PBEsol gives ZrMnLiS$_4$ in Imma, No. 74 (remark: another spin order may be lower) a total magnetic moment of 3.76 μB/formula unit.
r2SCAN+rVV10 gives LuNaTe$_2$ in P6$_3$/mmc, No. 194 a total magnetic moment of 0.00 μB/formula unit.
r2SCAN gives IrOsY in R$\bar{3}$m, No. 166 (remark: the magnetic order is undecided) a total magnetic moment of 0.11 μB/formula unit.
r2SCAN gives rubidium auride in P2$_1$2$_1$2$_1$, No. 19 a total magnetic moment of 0.00 μB/formula unit.
r2SCAN gives Mg3N2 in P-3m1 a total magnetic moment of 0.00 μB/formula unit.
r2SCAN predicts that Sc6PdTe2 in P-62m has a total magnetic moment of 0.40 μB/formula unit.
r2SCAN gives Ni$_9$Fe$_2$Nd$_3$B$_4$ in P6/mmm, No. 191 (remark: 4f moments left out) a total magnetic moment of 5.56 μB/formula unit.
r2SCAN gives CaRaH$_3$ in Pm$\bar{3}$m, No. 221 a total magnetic moment of 0.00 μB/formula unit.
r2SCAN predicts that Pt$_4$BaRb in F$\bar{4}$3m, No. 216 has a total magnetic moment of 0.00 μB/formula unit.
r2SCAN gives CoY$_2$Ca in P4/mmm, No. 123 a total magnetic moment of 0.00 μB/formula unit.
r2SCAN predicts that Ag$_2$SrS$_2$ in P$\bar{3}$m1, No. 164 has a total magnetic moment of 0.00 μB/formula unit.
r2SCAN+rVV10 gives Hg$_3$Rb$_2$Se$_4$ in C222, No. 21 a total magnetic moment of 0.00 μB/formula unit.
r2SCAN predicts that Sr5PdNb36O96 in Pm (remark: the magnetic order is undecided) has a total magnetic moment of 2.00 μB/formula unit.
r2SCAN+rVV10 gives K2InAlS4 in I-4 a total magnetic moment of 0.00 μB/formula unit.
r2SCAN+U predicts that Cr$_2$SiO$_6$ in P4$_2$/mnm, No. 136 has a total magnetic moment of 4.00 μB/formula unit.
r2SCAN predicts that Al$_2$RhLa in Cmcm, No. 63 has a total magnetic moment of 0.00 μB/formula unit.
PBE+D3(BJ) gives Nb2WReS8 in P3m1 (remark: another spin order may be lower) a total magnetic moment of 0.50 μB/formula unit.
r2SCAN predicts that iron oxychloride in Pmmn, No. 59 has a total magnetic moment of 0.00 μB/formula unit.
r2SCAN predicts that In2(CN2)3 in R-3c has a total magnetic moment of 0.00 μB/formula unit.
r2SCAN+rVV10 gives TcOF$_5$ in Pna2$_1$, No. 33 a total magnetic moment of 0.00 μB/formula unit.
r2SCAN gives CdCaB$_8$O$_{14}$ in Pm, No. 6 a total magnetic moment of 0.00 μB/formula unit.
r2SCAN predicts that Ir$_6$Cr$_5$Mo in Immm, No. 71 has a total magnetic moment of 0.00 μB/formula unit.
r2SCAN+rVV10 gives cesium tin fluoride in Cmcm, No. 63 a total magnetic moment of 0.00 μB/formula unit.
MS-PBEl predicts that NaCl-type neptunium monophosphide has a total magnetic moment of 3.75 μB/formula unit.
r2SCAN+U predicts that CoBaTeO$_6$ in P6$_3$22, No. 182 has a total magnetic moment of 0.00 μB/formula unit.
r2SCAN gives InAuLu in P$\bar{6}$2m, No. 189 a total magnetic moment of 0.00 μB/formula unit.
r2SCAN+rVV10 predicts that ScLa$_2$Si$_2$ in P4/mbm, No. 127 has a total magnetic moment of 0.41 μB/formula unit.
r2SCAN+rVV10 predicts that WTl$_2$O$_6$ in P321, No. 150 has a total magnetic moment of 0.00 μB/formula unit.
r2SCAN gives Au$_4$MgSc$_3$ in R$\bar{3}$m, No. 166 a total magnetic moment of 0.00 μB/formula unit.
WC predicts that YPr in R$\bar{3}$m, No. 166 (remark: not the ground state) has a total magnetic moment of 2.65 μB/formula unit.
r2SCAN+rVV10 predicts that In2GeTe in I-42d has a total magnetic moment of 0.00 μB/formula unit.
r2SCAN predicts that Ti$_2$MgCN$_2$ in P$\bar{3}$m1, No. 164 has a total magnetic moment of 0.00 μB/formula unit.